Cu (Fm-3m) was studied in DFT-r2SCAN, where its cell volume V (4 atoms) equals 45.77 Å³. Within DFT (LDA), marcasite-type N2Ru is found to have a cell volume of 51.69 Å³ and a number of atoms in the cell of 6. Within DFT-r2SCAN, hexagonal hafnium sulfide Hf2S (P6_3/mmc, no. 194) is found to have a volume of the conventional unit cell (Z = 2) of 115.5 Å³ and a volume per atom of 19.25 Å³. monoclinic ordered AgGaS0.5Se1.5 (C2, no. 5) was studied in N12, where its cell volume (16 atoms) equals 377.8 Å³ and its volume per atom equals 23.61 Å³. orthorhombic palladium telluride Pd2Te (Ama2, no. 40) was studied in r²SCAN+rVV10, where its cell volume V (Z = 4) equals 234.7 Å³ and its volume per atom equals 19.56 Å³. hexagonal Ta4Mo3 intermetallic (P6/mmm, no. 191) was studied in DFT-r2SCAN, where its cell volume V (7 atoms) equals 122.0 Å³. zincblende HgSe was studied in DFT-PBE, where its conventional cell volume (Z = 4) equals 245.9 Å³. B20 CoSi (P213) was studied in DFT-r2SCAN, where its unit cell volume (8 atoms) equals 84.20 Å³. tetragonal scandium vanadium oxide ScV2O4 (I4_1/amd, no. 141) was studied in DFT-r2SCAN, where its conventional cell volume equals 315.0 Å³, its number of atoms in the cell equals 28 and its volume per atom equals 11.25 Å³. orthorhombic Gd2GeMn2Si5 (Amm2, no. 38) was studied in DFT-r2SCAN, where its unit cell volume equals 336.2 Å³, its number of formula units Z equals 2 and its volume per atom equals 16.81 Å³. Within MS-PBEl, tetragonal ScNbMnFe intermetallic (P4_2/mmc, no. 131) (remark: doubtful) is found to have a unit cell volume of 115.7 Å³ and a number of formula units Z of 2. cubic Li2MgPb intermetallic (Fm-3m, no. 225) was studied in r²SCAN+rVV10, where its unit-cell volume (16 atoms) equals 306.1 Å³. Within DFT-PBE, tetragonal potassium nickel fluoride KNiF3 (P4/mmm, no. 123) is found to have a cell volume of 67.44 Å³ and a number of atoms in the cell of 5. rhombohedral GeSnTe2 (R-3m, no. 166) was studied in MACE-MPA-0 (machine-learned potential), where its volume of the unit cell (hexagonal axes) equals 357.1 Å³, its number of formula units Z equals 3 and its volume per atom equals 29.76 Å³. ScCrS2 (P-3m1) was studied in DFT-r2SCAN, where its cell volume equals 69.88 Å³, its number of atoms in the cell equals 4 and its volume per atom equals 17.47 Å³. Sn5Se4Te (I4/mmm) was studied in DFT-PBEsol, where its cell volume equals 546.5 Å³ and its number of formula units Z equals 2.